{"formula": "trechmannite AgAsS2", "case": "at 300 K", "xc": "r2SCAN meta-GGA", "lattice thermal conductivity within one 100 nm grain (a) [W/(m K)]": 0.56, "lattice thermal conductivity within one 100 nm grain (b) [W/(m K)]": 0.56, "lattice thermal conductivity within one 100 nm grain (c) [W/(m K)]": 0.35}
{"formula": "Sr2Ca2Bi2S", "sg": "I4/mmm", "xc": "r2SCAN+rVV10 shifted to the HSE06 gap", "computed onset above band gap [eV]": 0.11, "onset of direct absorption at 10 per μm [eV]": 1.68, "direct absorption at 589 nm [per μm]": 21, "efficiency of an ideal solar cell 0.5 μm thick by direct absorption [%]": 30.5}
{"formula": "Ca5GeP2", "sg": "C2", "xc": "r2SCAN meta-GGA", "net moment [μB per atom]": 0.00}
{"formula": "GeNb3S6", "sg": "P6_3/mcm", "xc": "r2SCAN meta-GGA", "highest phonon frequency [cm-1]": 395, "mean phonon frequency [cm-1]": 244, "Debye temperature of the mean phonon frequency [K]": 467, "widest phonon gap [cm-1]": 56, "zero point energy [meV/atom]": 45.3, "isochoric specific heat at 298 K [J/(g K)]": 0.403}
{"formula": "Sr2Cu2SbAs", "sg": "P-6m2", "xc": "r2SCAN meta-GGA", "bulk over shear modulus": 1.46, "longitudinal sound speed [km/s]": 4.41, "transverse sound speed [km/s]": 2.64, "mean sound speed [km/s]": 2.92, "Debye temperature [K]": 301, "minimum lattice thermal conductivity [W/(m K)]": 0.64}
{"formula": "Zr2N2Se", "sg": "P6_3/mmc", "case": "interstitial H atom (H(i)), in the growth that favours it most", "xc": "r2SCAN with HSE06 band edges", "remark": "further charges may be stable", "formation energy with Fermi level at valence band top (charge +1) [eV]": 0.48, "formation energy with Fermi level at valence band top (charge -1) [eV]": 2.62}
{"formula": "BeGeN2", "sg": "Pna2_1", "case": "Li incorporated on the Be sublattice (Li(Be)), in equilibrium with the phases into which the crystal would decompose", "xc": "r2SCAN with HSE06 band edges", "remark": "further charges may be stable", "formation energy with Fermi level in mid gap [eV]": 0.94}
{"formula": "Nb3Pd2Cu", "sg": "P4/mmm", "xc": "r2SCAN meta-GGA", "wavelength (dip in reflectance) [nm]": 450, "reflectance (dip in reflectance) [%]": 49}